Computed values

We ran DFT-r2SCAN on a (20-1) slab of Ba3Bi2(PO4)4 in C2/c (BiO-terminated, with 3 O beneath, from the bulk band edges) and found that its surface electron affinity is 2.2 eV.